DFT results

Q: What does PBEsol give for Cd3BeTeSe3 in R3m, #160?
A: The volume of the unit cell (hexagonal axes) is 632.0 Å³ and the number of formula units Z is 3.

Q: What does r²SCAN give for Ag2ZnPbTe4 in I-4?
A: The volume of the unit cell is 528.1 Å³ and the number of formula units Z is 2.